First-principles data

Calculations on BaMn2AsP in I4mm, No. 107 (temperature: 300 K) with DFT-r2SCAN yield a cubic force at classical thermal amplitudes (% of harmonic) of 20, a percent 4-phonon contribution to τ⁻¹ of heat-carrying phonons of 13 and a coherences' conductivity κC as a percentage of total lattice thermal conductivity of 2.